DFT results

revPBE+D3 gives defect stannite HgIn2Te4 a unit cell volume of 473.5 Å³, a number of atoms in the cell of 14 and a volume per atom of 33.82 Å³.

DFT (LDA) predicts that Ir4CuPd5 (P2/m) has a unit cell volume of 137.4 Å³, a number of formula units Z of 1 and a volume per atom of 13.74 Å³.